formula, symmetry, method, magnetic moment per formula unit [μB]
BeAl2Ge2O8, I41/acd, r²SCAN, 0.00
La4Ti3O12, R-3, r²SCAN0, 0.00
1T-titanium ditelluride, "P-3m1, No. 164", GGA-PBE, 0.00
lithium thallium titanium bromide (LiTl2TiBr6), "C2/m, No. 12", r²SCAN+U+rVV10, 0.00